DFT-r2SCAN gives Ta substituting for Ca in Ca2Zn7Al (P-4m2) (1 in 8) a substitution energy of 2.6 eV.
HSEsol gives Be$_4$HgTe$_5$ (I-4) a formation energy of -0.4 eV atom⁻¹.
DFT-HSE06 gives Co$_3$Zn$_2$O$_8$ (P6$_3$mc) a calculated E$_{gap}$ of 2.3 eV.
DFT-r2SCAN predicts that Sc$_2$HgS$_4$ (Fd-3m) has a linear pressure coefficient of E$_g$ of -12.0 meV/GPa, a calculated band gap volume deformation potential of 0.91 eV, a calculated derivative of the smallest direct gap with respect to ln V of 0.91 eV and a bulk modulus of elasticity of 75.9 GPa.
r2SCAN+U gives V$_2$BaO$_5$ (Pmmn) a modulus of rigidity of 38.6 GPa, a Young's modulus E of 97.7 GPa, a Poisson's ratio of 0.26, a density of 4.56 g/cc, a bulk modulus of elasticity of 56.5 GPa and a universal anisotropy index A^U of 2.2.
r2SCAN+rVV10 predicts that Pu$_2$ScTl$_3$Se$_6$ (C2/m) has a barycentre of the filled part of the Pu 5f band referenced to the valence band edge E$_v$ of -0.59 eV, a 4p orbital population per Se atom (occupied states) of 4.5 and a barycentre of the filled part of the Se 4p band referenced to the valence band edge E$_v$ of -2.54 eV.
DFT-HSE06 gives Eu3Fe5O12 (Ia-3d) a calculated E$_{gap}$ of 2.8 eV.
DFT-r2SCAN gives hollandite-type Cr$_4$RbO$_8$ a magnetic ordering (Curie) temperature of 547 K, a magnetic transition temperature (MFA) of 847 K, a Θ$_{CW}$ of 847 K and an energy width of the spin-wave spectrum of 299 meV. Experiment gives it a Curie temperature of 295 K.
DFT-HSE06 gives P substituting for S (5-fold site) in SrYCuS3 (Cmcm) (1 in 18) a calculated largest gap near E$_F$ of 1.916 eV and a calculated gap between the highest occupied and lowest unoccupied levels of 0.000 eV.
r2SCAN+rVV10 gives TlHg3Cd3SnAs3Se12 (R3) a bulk modulus of 26 GPa.
r2SCAN+rVV10 predicts that AlCuTe$_2$ (Pm) has a phonon cutoff frequency of 356 cm⁻¹, a frequency of the highest longitudinal optical (LO) mode at the Γ point of 356 cm⁻¹, an arithmetic mean of the phonon frequencies of 142 cm⁻¹, a Θ$_D$ from the first moment of the phonon DOS of 273 K, a largest phonon band gap of 98 cm⁻¹ and a zero-point energy of 26.4 meV per atom. In the lab, AlCuTe2 (chalcopyrite, I-42d) shows a Debye temperature of 303 K.
r2SCAN+rVV10 predicts that NbSbTe (C2/m) has a formation energy of -0.3 eV atom⁻¹.
DFT-r2SCAN predicts that Zn$_2$TlK$_2$F$_7$ (I4/mmm) has a hole effective mass m$_h$* in the (001) plane of 1.1 m_0.
DFT-r2SCAN predicts that GaPdNi (Cm) has a V/N of 13 Å3/atom.
r2SCAN+rVV10 predicts that MgIrRuFeC (Pmmm) (remark: not the ground state) has a magnetic moment of 0.6 μB/atom.
r2SCAN+rVV10 gives GaLa$_3$Sb (P2$_1$/m) a lanthanum 5d density of states at the Fermi energy per eV per lanthanum atom of 0.57, a lanthanum 4f density of states at the Fermi energy per eV per lanthanum atom of 0.050, a gallium 4s density of states at the Fermi energy per eV per gallium atom of 0.006, a gallium 4p density of states at the Fermi energy per eV per gallium atom of 0.15, an antimony 5s density of states at the Fermi energy per eV per antimony atom of 0.004 and an antimony 5p density of states at the Fermi energy per eV per antimony atom of 0.056.